Simulation summary

According to r2SCAN, Mg4PtAg [C2/m] has a Fermi-level density of states of 0.28 per eV per atom.
At the r2SCAN+rVV10 level, Bi2SrSb [P4/mmm] shows a Fermi-level density of states of 0.46 per eV per atom.
According to r2SCAN, Ga2V5Ge [I4/mcm] has a Fermi-level density of states of 0.33 per eV per atom.
At the r2SCAN level, Zn5PdCa2 [Cmcm] shows a Fermi-level density of states of 0.42 per eV per atom.
At the r2SCAN level, Sc2YCaS4 [P2/m] shows a Fermi-level density of states of 0.47 per eV per atom.
According to r2SCAN, RuYGe [Pnma] has a Fermi-level density of states of 0.77 per eV per atom.
At the r2SCAN level, B2 NiAl [Pm-3m] shows a Fermi-level density of states of 0.39 per eV per atom.
According to r2SCAN, Fe3C-type Pd3Si has a Fermi-level density of states of 0.20 per eV per atom.
At the r2SCAN level, NiPt2Cu [R-3m] shows a Fermi-level density of states of 0.69 per eV per atom.
At the r2SCAN level, In3Ba2Ge [Pmm2] shows a Fermi-level density of states of 0.40 per eV per atom.
At the r2SCAN level, AgPd3Ca4 [P4/mmm] shows a Fermi-level density of states of 0.28 per eV per atom.
According to r2SCAN, η-Zn2Mg [P63/mmc] has a Fermi-level density of states of 0.21 per eV per atom.